First-principles data

According to r2SCAN, SrPdCr2O8 (P-3) has an energy above hull (E_hull) of 65 meV atom⁻¹, an atomisation energy per atom of 4.84 eV per atom and a crystal density of 4.06 g/cm³.
According to r2SCAN, monoclinic O11SrTa2V2 (Cc, #9) has an elastic shear modulus of 42 GPa and an E-modulus of 103 GPa.
According to PBEsol, the (110) surface of cubic MgMnPtRh (F-43m, #216) (6.5 Å slab) has a magnetic moment per atom of 1.06 Bohr magnetons per atom.
According to r2SCAN, orthorhombic B4Cr3W (Imm2, #44) has a nearest-neighbour B–B distance of 1.80 Å, a shortest Cr–B distance of 2.18 Å and a shortest W–B distance of 2.25 Å.
At the r2SCAN level, rhombohedral GeNb2O6 (R3, #146) shows a r2SCAN Eg w/o SOC of 2.28 eV.
According to r2SCAN, monoclinic NS3Ti3 (P2_1/m, #11) has a formation enthalpy of -1.63 eV per atom.
According to r²SCAN+SOC, rhombohedral Cd3HgSeTe3 (R3m, #160) (remark: doubtful: it includes the strain energy of another functional's geometry) has a formation enthalpy of -0.49 eV per atom.
According to r2SCAN, orthorhombic Co2La6Sn (Immm, #71) has a shortest La–Co distance of 2.46 Å, a shortest Co–Sn distance of 2.87 Å and a shortest La–Sn distance of 3.20 Å.
According to r2SCAN, tetragonal BMg2Rh2Sr (P4/mmm, #123) has an interband imaginary permittivity ε″ at 3 eV of 12 and an interband imaginary permittivity ε″ at 5 eV of 3.5.
At the r²SCAN+rVV10 level, monoclinic HgMgSe2 (C2/m, #12) shows a per-atom electron population of the occupied Hg(5d) states of 9.9, an occupied Hg 5d band centre relative to the VBM of -6.74 eV, a per-atom electron population of the occupied Se(4p) states of 5.1 and an occupied Se 4p band centre relative to the VBM of -2.15 eV.
According to r2SCAN, monoclinic BaP3 (C2/m, #12) has a Pugh's ductility index (B/G) of 1.78, a longitudinal sound velocity vL of 4.58 km s⁻¹, a shear-wave speed cs of 2.60 km s⁻¹, an average sound velocity of 2.89 km s⁻¹, a ΘD of 295 K and a minimum lattice thermal conductivity of 0.64 W/m-K.
According to r2SCAN, monoclinic Al2N4Sr3 (C2/c, #15) has a cell volume per atom of 15.2 Å^3/atom.